First-principles data

r2SCAN+U gives monoclinic CoK₂Ni₂O₆ (No. 12) an electron mass (along b) of 2.5 m_e, an electron mass (at 4° from a) of 24 m_e and an electron mass (at 4° from the normal to the ab plane) of 44 m_e. r2SCAN+rVV10 predicts that TbErNCl3 (C2/m) has an electron mass (along b) of 0.93 m_e, an electron mass (at 13° from a) of 1.4 m_e and an electron mass (at 13° from the normal to the ab plane) of 4.2 m_e. DFT-r2SCAN predicts that orthorhombic Ca₂CdP₂ (No. 36) has an electron mass (along a) of 0.20 m_e, an electron mass (along b) of 1.4 m_e and an electron mass (along c) of 1.4 m_e. r2SCAN+rVV10 predicts that monoclinic AtFORa₂ (No. 12) has an electron mass (at 5° from the normal to the bc plane) of 0.27 m_e, an electron mass (along b) of 0.28 m_e and an electron mass (at 5° from c) of 0.33 m_e. DFT-r2SCAN gives tetragonal HgLa₂O₂S₂ (No. 137) an electron mass (in the ab plane) of 0.39 m_e and an electron mass (along c) of 0.53 m_e. DFT-r2SCAN predicts that orthorhombic CsHfKO₃ (No. 63) has an electron mass (along b) of 0.38 m_e, an electron mass (along a) of 0.50 m_e and an electron mass (along c) of 0.51 m_e. r2SCAN+rVV10 predicts that rhombohedral AuK₃S₂ (No. 167) has an electron mass (in the ab plane) of 1.3 m_e and an electron mass (along c) of 0.27 m_e. DFT-r2SCAN predicts that triclinic Ba₄O₂₆Ti₁₁ (No. 1) has an electron mass (at 13° from a) of 5.3 m_e and an electron mass (at 15° from the normal to the ac plane) of 12 m_e. DFT-r2SCAN predicts that monoclinic ScSe₂ (No. 12) has an electron mass (at 8° from a) of 0.44 m_e, an electron mass (along b) of 1.3 m_e and an electron mass (at 8° from the normal to the ab plane) of 1.6 m_e. r2SCAN+rVV10 gives monoclinic ordered Mg₀.₅Cd₀.₅Te₀.₅Se₀.₅ (No. 9) an electron mass (at 3° from c) of 0.18 m_e and an electron mass (across that direction) of 0.17 m_e. DFT-r2SCAN gives triclinic ordered CuIn₀.₇₅Al₀.₂₅Se₂ (No. 1) an electron mass (at 19° from b) of 0.076 m_e and an electron mass (across that direction) of 0.075 m_e. DFT-r2SCAN gives orthorhombic neodymium oxycarbonate (Nd₂O₂(CO₃)) (No. 63) an electron mass (along a) of 0.74 m_e, an electron mass (along b) of 0.79 m_e and an electron mass (along c) of 2.6 m_e. r2SCAN+U gives monoclinic FO₂W (No. 7) an electron mass (normal to the ab plane) of 0.21 m_e, an electron mass (along b) of 1.8 m_e and an electron mass (along a) of 1.9 m_e. DFT-r2SCAN predicts that Ba5(PO4)3F (P63/m) has an electron mass (in the ab plane) of 0.55 m_e and an electron mass (along c) of 0.50 m_e. r2SCAN+rVV10 predicts that trigonal Cl₆CsNaSe (No. 149) has an electron mass (in the ab plane) of 9.2 m_e and an electron mass (along c) of 3.6 m_e. r2SCAN+U predicts that orthorhombic Bi₃FeO₆ (No. 36) has an electron mass (along b) of 1.6 m_e, an electron mass (along c) of 1.8 m_e and an electron mass (along a) of 1.9 m_e.